Calculated properties

CN3Ru2Ta2 in Pmm2 | r2SCAN meta-GGA | cell volume V 82.51 Å³ | number of atoms in the cell 8
B6IrW2 in R-3m | r2SCAN meta-GGA | unit-cell volume (hexagonal axes, Z = 3) 254.6 Å³ | volume per atom 9.430 Å³
Sn3Ge8Si in P3m1 | GFN1-xTB (tight binding) | volume of the unit cell 310.3 Å³ | number of formula units Z 1
3C-AlN | SCAN | conventional cell volume (Z = 4) 83.10 Å³ | volume per atom 10.39 Å³
magnesiochromite (Cr2MgO4) | PET-OMATPES (a learned potential that was trained on r2SCAN), at its own relaxed structure and not DFT's | unit-cell volume 583.0 Å³ | number of atoms in the cell 56
FeSbAs in Pmn21 | MACE-MPA-0 (machine-learned potential) | volume of the unit cell (6 atoms) 104.8 Å³ | volume per atom 17.47 Å³
PtAg15 in P-6m2 | PET-OMAD-S (machine-learned potential) | unit cell volume (16 atoms) 264.0 Å³
Ca8PtAu2 in C2/m | r2SCAN meta-GGA | cell volume V (22 atoms) 753.7 Å³
Fe2InRe in Cmcm | r2SCAN meta-GGA | cell volume 767.5 Å³ | number of formula units Z 12
La2N2Te2Ti in I4/mmm | DFT (PBEsol) | volume of the conventional unit cell (Z = 2) 286.2 Å³ | volume per atom 20.44 Å³
AlOsRuZr in F-43m | MACE-MPA-0 (machine-learned potential) | unit cell volume (Z = 4) 252.8 Å³ | volume per atom 15.80 Å³
PtSTe in P63mc | DFT-LDA | unit cell volume 120.5 Å³ | number of atoms in the cell 6